Compound  Symmetry  Case  Method  Remark  Result
LaO9Ta3  C2/m  point defect V_Ta, site 4i at 0.42 0 0.26  HSE06  further charges may be stable  (2+/3+) charge transition level below the CBM 2.46 eV; (−/2+) charge transition level above the VBM 1.39 eV; (−/2+) charge transition level below the CBM 2.40 eV; (5−/−) charge transition level above the VBM 1.78 eV; (5−/−) charge transition level below the CBM 2.01 eV
BaO8TeV2  P21/c  antisite vanadium on the tellurium sublattice  DD-RSH-CAM  -  (0/+) charge transition level below the CBM 4.36 eV; (−/0) charge transition level above the VBM 2.69 eV; (−/0) charge transition level below the CBM 2.56 eV
Ca5O6Sr  C2/m  point defect Fe_Ca, site 4h at 0 0.17 0.5  r2SCAN with HSE06 band edges  -  (2+/3+) charge transition level below the CBM 5.04 eV; (+/2+) charge transition level above the VBM 0.94 eV; (+/2+) charge transition level below the CBM 4.26 eV; (0/+) charge transition level above the VBM 2.67 eV; (0/+) charge transition level below the CBM 2.52 eV
sinoite (N2OSi2)  -  silicon-site vanadium  DD-RSH-CAM  -  (0/+) charge transition level below the CBM 6.57 eV; (−/0) charge transition level above the VBM 3.83 eV; (−/0) charge transition level below the CBM 4.30 eV; (2−/−) charge transition level above the VBM 7.05 eV
Nd2Ti2O5S2  I4/mmm  F on S's site  r2SCAN with HSE06 band edges  further charges may be stable; 4f levels left out  (0/+) charge transition level below the CBM 0.00 eV
α-La2O9W2  -  point defect La_W, site 2i at 0.34 0.35 0.8  r2SCAN with HSE06 band edges  -  (2+/3+) charge transition level below the CBM 3.94 eV; (+/2+) charge transition level above the VBM 1.13 eV; (+/2+) charge transition level below the CBM 3.36 eV; (0/+) charge transition level above the VBM 1.69 eV; (0/+) charge transition level below the CBM 2.79 eV
Cd2ZnO3  Imm2  Cr on Zn's site  r2SCAN with HSE06 band edges  further charges may be stable; Its formation energy is below zero at every Fermi level, so either the crystal takes up this defect in bulk, or a competing phase that would limit it isn't listed  (2+/3+) charge transition level below the CBM 0.95 eV
CuOSbSe2Sr  P21/m  copper-site vanadium  DD-RSH-CAM  -  (−/+) charge transition level below the CBM 0.48 eV
alpha-Al2O3  -  point defect Li_i  r2SCAN with HSE06 band edges  -  (0/+) charge transition level below the CBM 0.05 eV